Task: estimate the RPA, on RPBE's structures result for a Pd3As2(010) slab (space group Ibam, no. 72).
Answer: E_ads^RPA(OH) 0.31 eV, O adsorption energy (RPA) 1.36 eV and adsorption energy difference (O minus OH) in the random phase approximation 1.05 eV